formula & symmetry & method & result \\
\hline
AgCuZnSnTe4 & I-4 & r2SCAN & unit-cell volume 485.8 Å³; number of formula units Z 2 \\
cubic Au2Al & Fm-3m & MACE-MPA-0 (machine-learned potential) & cell volume (12 atoms) 227.6 Å³ \\